Cd3S3O10 [P21] / PBEsol / conventional cell volume 427.8 Å³ / number of formula units Z 2 / volume per atom 13.37 Å³
SiSn [P63mc] / CHGNet 0.3.0 (machine-learned potential) / conventional cell volume (4 atoms) 111.0 Å³
tetragonal cesium magnesium phosphide CsMgP [P4/nmm] / SCAN+rVV10 / conventional cell volume (Z = 2) 171.0 Å³
orthorhombic lithium bismuth oxide LiBiO3 [Pnna] / r2SCAN / conventional cell volume (Z = 4) 244.2 Å³
tetragonal ordered K0.6Na0.4Br [I4/mmm] / PBE / conventional cell volume 679.3 Å³ / number of atoms in the cell 20
Y2CoAlO6 [P21/c] / PBE / conventional cell volume 209.0 Å³ / number of atoms in the cell 20
monoclinic indium gallium aluminum arsenide InGa2Al3As6 [Cm] / r2SCAN / conventional cell volume 569.1 Å³ / number of formula units Z 2
cubic Tl3AsO4 [P-43n] / PBEsol / conventional cell volume 315.0 Å³ / number of atoms in the cell 16
cubic MgPo [F-43m] / PBEsol+SOC / conventional cell volume 294.5 Å³ / number of atoms in the cell 8
orthorhombic bismuth chromium oxide BiCrO3 [Pnma] / r2SCAN+U / conventional cell volume 233.2 Å³ / number of atoms in the cell 20
monoclinic copper iron oxide CuFeO2 [C2/m] / vdW-DF-cx / conventional cell volume (Z = 2) 87.67 Å³ / volume per atom 10.96 Å³
CoAlO4 [Cmmm] / MACE-MPA-0 (machine-learned potential) / conventional cell volume 110.1 Å³ / number of formula units Z 2